First-principles data

Calculations on hexagonal In10CdCa [P6/mmm, no. 191] with LDA yield a unit cell volume (Z = 1) of 324.7 Å³.

With r²SCAN, we obtain for cubic AlLiCs2F6 [Fm-3m, no. 225] a unit cell volume of 610.8 Å³, a number of formula units Z of 4 and a volume per atom of 15.27 Å³.

With GGA-PBEsol, we obtain for orthorhombic MnPdY [Pmma, no. 51] (remark: not the ground state; doubtful) a volume of the conventional unit cell of 110.9 Å³, a number of atoms in the cell of 6 and a volume per atom of 18.48 Å³.

Calculations on TaHfPt2Te8 [P2/m] with AM05 (remark: doubtful: it relaxed to a cell whose proportions differ from the given one's by over 8%) yield a unit-cell volume (Z = 1) of 333.4 Å³.

Calculations on tetragonal SnZnAg2S4 [I-42m, no. 121] with HSE yield a cell volume V of 370.9 Å³, a number of atoms in the cell of 16 and a volume per atom of 23.18 Å³.

Calculations on monoclinic Bi3SbS2Se2Te2 [Pm, no. 6] with rev-vdW-DF2 yield a cell volume V of 296.7 Å³ and a number of atoms in the cell of 10.

With PET-OMat-S (machine-learned potential), we obtain for tetragonal InTi3 [P4/mmm, no. 123] a unit cell volume of 74.11 Å³ and a number of atoms in the cell of 4.

With r²SCAN, we obtain for ScS [P63/mmc] a conventional cell volume (4 atoms) of 72.09 Å³ and a volume per atom of 18.02 Å³.